Calculated properties

Ba4Co3NbO12 (space group P1) by r2SCAN+U -> number of electrons in occupied 2p states per O atom 5.1, O 2p-band center vs. VBM (occupied states) -2.43 eV
Ba2TeSe4 (space group P21/m, #11) by r2SCAN+rVV10 -> number of electrons in occupied 5p states per Ba atom 6.0, Ba 5p-band center vs. VBM (occupied states) -12.57 eV, number of electrons in occupied 5s states per Te atom 1.8, Te 5s-band center vs. VBM (occupied states) -12.07 eV, number of electrons in occupied 5p states per Te atom 3.5, number of electrons in occupied 4p states per Se atom 4.9
K3CaPu2O9 (space group Cm) by r2SCAN+U -> number of electrons in occupied 3p states per K atom 6.0, K 3p-band center vs. VBM (occupied states) -12.34 eV, number of electrons in occupied 6d states per Pu atom 1.6, Pu 6d-band center vs. VBM (occupied states) -3.69 eV, number of electrons in occupied 5f states per Pu atom 4.7, Pu 5f-band center vs. VBM (occupied states) -2.46 eV
intermetallic MnCo5Zn2 (space group I4/mmm, #139) by r²SCAN -> number of electrons in occupied 3d states per Mn atom 5.8, EF-referenced center of mass of the occupied Mn 3d partial DOS -2.11 eV, number of electrons in occupied 3d states per Co atom 7.9, EF-referenced center of mass of the occupied Co 3d partial DOS -2.36 eV, number of electrons in occupied 3d states per Zn atom 10, EF-referenced center of mass of the occupied Zn 3d partial DOS -7.27 eV
Y6NiAs2 (space group P-62m) by r²SCAN -> number of electrons in occupied 4p states per As atom 3.9, EF-referenced center of mass of the occupied As 4p partial DOS -3.35 eV
CuPd2S4 (space group Fd-3m) by r²SCAN -> number of electrons in occupied 3d states per Cu atom 9.6, EF-referenced center of mass of the occupied Cu 3d partial DOS -2.91 eV, number of electrons in occupied 4d states per Pd atom 8.6, EF-referenced center of mass of the occupied Pd 4d partial DOS -4.35 eV, number of electrons in occupied 3p states per S atom 4.5, EF-referenced center of mass of the occupied S 3p partial DOS -4.21 eV
potassium scandium sulfide KScS4 (space group P4/nbm, #125) by r²SCAN -> number of electrons in occupied 3p states per K atom 6.0, K 3p-band center vs. VBM (occupied states) -14.42 eV, number of electrons in occupied 3d states per Sc atom 1.6, Sc 3d-band center vs. VBM (occupied states) -3.53 eV, number of electrons in occupied 3p states per S atom 4.5, S 3p-band center vs. VBM (occupied states) -3.89 eV
Ra2BiCmO6 (space group C2/m, #12) by r²SCAN -> number of electrons in occupied 6s states per Bi atom 1.0, Bi 6s-band center vs. VBM (occupied states) -9.43 eV, number of electrons in occupied 6p states per Bi atom 1.2, Bi 6p-band center vs. VBM (occupied states) -4.80 eV, occupation number n_6d per Cm atom 1.4, centroid of the occupied Cm 6d PDOS (VBM set to zero) -3.54 eV
ferroelectric Al3Pb5F19 by r²SCAN -> number of electrons in occupied 2p states per F atom 5.6, F 2p-band center vs. VBM (occupied states) -2.78 eV
intermetallic CrMnPd4Ga2 (space group P4/mmm, #123) by r²SCAN -> number of electrons in occupied 4s states per Ga atom 1.2, EF-referenced center of mass of the occupied Ga 4s partial DOS -7.34 eV, number of electrons in occupied 4p states per Ga atom 2.4, EF-referenced center of mass of the occupied Ga 4p partial DOS -3.94 eV
potassium lithium telluride KLiTe2 (space group Pnma, #62) by r2SCAN+rVV10 -> number of electrons in occupied 3p states per K atom 6.0, K 3p-band center vs. VBM (occupied states) -14.11 eV, number of electrons in occupied 5s states per Te atom 1.8, Te 5s-band center vs. VBM (occupied states) -10.68 eV, number of electrons in occupied 5p states per Te atom 4.7, Te 5p-band center vs. VBM (occupied states) -2.17 eV
LaAu5In (space group I-4m2) by r²SCAN -> number of electrons in occupied 5d states per La atom 2.2, EF-referenced center of mass of the occupied La 5d partial DOS -3.06 eV, number of electrons in occupied 4f states per La atom 0.2, EF-referenced center of mass of the occupied La 4f partial DOS -2.59 eV, number of electrons in occupied 5d states per Au atom 9.7, EF-referenced center of mass of the occupied Au 5d partial DOS -4.67 eV
cerium neodymium nitride Ce3Nd5N8 (space group R-3m, #166) by r²SCAN -> number of electrons in occupied 5d states per Ce atom 1.6, EF-referenced center of mass of the occupied Ce 5d partial DOS -2.84 eV, number of electrons in occupied 4f states per Ce atom 1.0, EF-referenced center of mass of the occupied Ce 4f partial DOS -1.08 eV, number of electrons in occupied 5d states per Nd atom 1.5, EF-referenced center of mass of the occupied Nd 5d partial DOS -2.67 eV
RbAsSe2 (space group C2/c, #15) by r2SCAN+rVV10 -> number of electrons in occupied 4p states per Rb atom 6.0, Rb 4p-band center vs. VBM (occupied states) -10.50 eV, number of electrons in occupied 4s states per As atom 1.8, As 4s-band center vs. VBM (occupied states) -10.43 eV, number of electrons in occupied 4p states per As atom 2.9, number of electrons in occupied 4p states per Se atom 4.6
indium zirconium tantalum oxide InZrTaO6 (space group P-31c, #163) by r²SCAN -> number of electrons in occupied 5d states per Ta atom 2.3, Ta 5d-band center vs. VBM (occupied states) -3.45 eV, number of electrons in occupied 2p states per O atom 4.9, O 2p-band center vs. VBM (occupied states) -2.10 eV
intermetallic La6RuRhPt2 (space group R3, #146) by r²SCAN -> number of electrons in occupied 5d states per La atom 2.0, EF-referenced center of mass of the occupied La 5d partial DOS -2.17 eV, number of electrons in occupied 4f states per La atom 0.2, EF-referenced center of mass of the occupied La 4f partial DOS -2.17 eV, number of electrons in occupied 4d states per Ru atom 7.5, EF-referenced center of mass of the occupied Ru 4d partial DOS -1.95 eV
NdIrIn2 (space group Cmcm) by r²SCAN -> number of electrons in occupied 5d states per Nd atom 2.1, EF-referenced center of mass of the occupied Nd 5d partial DOS -2.59 eV, number of electrons in occupied 5d states per Ir atom 8.1, EF-referenced center of mass of the occupied Ir 5d partial DOS -2.39 eV, number of electrons in occupied 5s states per In atom 1.1, EF-referenced center of mass of the occupied In 5s partial DOS -6.09 eV
C18H32CdN6O8 (space group C2) by r2SCAN+rVV10 -> number of electrons in occupied 2p states per C atom 2.6, C 2p-band center vs. VBM (occupied states) -4.87 eV, number of electrons in occupied 2p states per O atom 4.7, O 2p-band center vs. VBM (occupied states) -2.65 eV
C13H9CuN3O3S2 (space group P-1, #2) by r2SCAN+rVV10 -> number of electrons in occupied 2p states per N atom 3.6, N 2p-band center vs. VBM (occupied states) -4.87 eV, number of electrons in occupied 1s states per H atom 0.7, H 1s-band center vs. VBM (occupied states) -6.17 eV, number of electrons in occupied 3p states per S atom 2.9, S 3p-band center vs. VBM (occupied states) -3.25 eV
intermetallic La6InSn (space group P4/mmm, #123) by r²SCAN -> number of electrons in occupied 5p states per In atom 2.2, EF-referenced center of mass of the occupied In 5p partial DOS -1.15 eV, number of electrons in occupied 5s states per Sn atom 1.3, EF-referenced center of mass of the occupied Sn 5s partial DOS -7.10 eV, number of electrons in occupied 5p states per Sn atom 2.9, EF-referenced center of mass of the occupied Sn 5p partial DOS -1.88 eV
VO(PO4) (space group C2/m) by r2SCAN+rVV10 -> number of electrons in occupied 3d states per V atom 2.9, V 3d-band center vs. VBM (occupied states) -3.91 eV, number of electrons in occupied 3p states per P atom 1.0, P 3p-band center vs. VBM (occupied states) -5.54 eV, number of electrons in occupied 2p states per O atom 4.8, O 2p-band center vs. VBM (occupied states) -3.15 eV
Mg2Ir5InB2 (space group P4/mbm) by r²SCAN -> number of electrons in occupied 5d states per Ir atom 8.1, EF-referenced center of mass of the occupied Ir 5d partial DOS -3.01 eV, number of electrons in occupied 5s states per In atom 1.1, EF-referenced center of mass of the occupied In 5s partial DOS -7.08 eV, number of electrons in occupied 5p states per In atom 2.5, EF-referenced center of mass of the occupied In 5p partial DOS -4.09 eV
intermetallic La2Cu3Zn (space group Fmmm, #69) by r²SCAN -> number of electrons in occupied 3d states per Zn atom 9.9, EF-referenced center of mass of the occupied Zn 3d partial DOS -7.53 eV
Al4GeO8 (space group C2/m, #12) by r²SCAN -> number of electrons in occupied 2p states per O atom 5.1, O 2p-band center vs. VBM (occupied states) -2.93 eV